* trigonal ordered Ba0.5Sr0.5AgAs (P-3m1, no. 164): r2SCAN+SOC (remark: The undoped crystal's own electrons and holes change the coefficient by 10 μV/K or more up to 10¹⁸ per cm³ at 600 K and up to 10¹⁹ at 900 K, and the second set's often at heavier doping and lower temperature too. Those values hang on the gap, and on giving electrons and holes the same relaxation time. r2SCAN usually makes a gap too narrow. HSE06 gives these bands a gap of 0.52 eV) 300 K conductivity-to-relaxation-time ratio (undoped) 0.0037 ×10¹⁸ per Ω m s, 600 K conductivity-to-relaxation-time ratio (undoped) 0.18 ×10¹⁸ per Ω m s, 900 K conductivity-to-relaxation-time ratio (undoped) 1.1 ×10¹⁸ per Ω m s
* orthorhombic copper cobalt zirconium sulfide (CuCoZrS4) (Imma, no. 74): r2SCAN+SOC (remark: The undoped crystal's own electrons and holes change the coefficient by 10 μV/K or more up to 10¹⁸ per cm³ at 300 K, up to 10²⁰ at 600 K and up to 10²⁰ at 900 K, and the second set's often at heavier doping and lower temperature too. Those values, of which some even have their sign reversed, hang on the gap, and on giving electrons and holes the same relaxation time. r2SCAN usually makes a gap too narrow) ratio of c-axis electrical conductivity to relaxation time at 300 K without doping 0.010 ×10¹⁸ per Ω m s, ratio of c-axis electrical conductivity to relaxation time at 600 K without doping 0.55 ×10¹⁸ per Ω m s, ratio of c-axis electrical conductivity to relaxation time at 900 K without doping 2.5 ×10¹⁸ per Ω m s
* orthorhombic silver thiophosphate (Pmn2_1, no. 31): r2SCAN+SOC 900 K conductivity-to-relaxation-time ratio (undoped) 0.00043 ×10¹⁸ per Ω m s
* monoclinic NbSeCl3 (P2/c, no. 13): HSE06+SOC 900 K conductivity-to-relaxation-time ratio (undoped) 6.9e-05 ×10¹⁸ per Ω m s
* trigonal ordered ZnTe0.5Se0.5 (P3m1, no. 156): r2SCAN+SOC (remark: The undoped crystal's own electrons and holes change the coefficient by 10 μV/K or more up to 10¹⁸ per cm³ at 900 K, and the second set's often at heavier doping and lower temperature too. Those values hang on the gap, and on giving electrons and holes the same relaxation time. r2SCAN usually makes a gap too narrow. HSE06 gives these bands a gap of 1.21 eV) undoped electrical conductivity over relaxation time along the a axis at 600 K 0.0015 ×10¹⁸ per Ω m s, undoped electrical conductivity over relaxation time along the a axis at 900 K 0.034 ×10¹⁸ per Ω m s, ratio of c-axis electrical conductivity to relaxation time at 600 K without doping 0.0011 ×10¹⁸ per Ω m s, ratio of c-axis electrical conductivity to relaxation time at 900 K without doping 0.025 ×10¹⁸ per Ω m s
* orthorhombic Ag2SiTe3 (Cmc2_1, no. 36): HSE06+SOC undoped electrical conductivity over relaxation time along the a axis at 600 K 4.7e-05 ×10¹⁸ per Ω m s, undoped electrical conductivity over relaxation time along the a axis at 900 K 0.0040 ×10¹⁸ per Ω m s, b-axis electrical conductivity per relaxation time σ/τ of the undoped material at 600 K 5.4e-05 ×10¹⁸ per Ω m s, b-axis electrical conductivity per relaxation time σ/τ of the undoped material at 900 K 0.0048 ×10¹⁸ per Ω m s, ratio of c-axis electrical conductivity to relaxation time at 600 K without doping 0.00011 ×10¹⁸ per Ω m s, ratio of c-axis electrical conductivity to relaxation time at 900 K without doping 0.0088 ×10¹⁸ per Ω m s
* monoclinic Ag2GeTe3 (Cc, no. 9): HSE06+SOC smallest principal value of intrinsic σ/τ at 300 K 0.0025 ×10¹⁸ per Ω m s, smallest principal value of intrinsic σ/τ at 600 K 0.11 ×10¹⁸ per Ω m s, smallest principal value of intrinsic σ/τ at 900 K 0.47 ×10¹⁸ per Ω m s
* monoclinic ordered ZrTe0.5S1.5 (C2/m, no. 12): HSE06+SOC smallest principal value of intrinsic σ/τ at 300 K 0.00027 ×10¹⁸ per Ω m s, smallest principal value of intrinsic σ/τ at 600 K 0.021 ×10¹⁸ per Ω m s, smallest principal value of intrinsic σ/τ at 900 K 0.094 ×10¹⁸ per Ω m s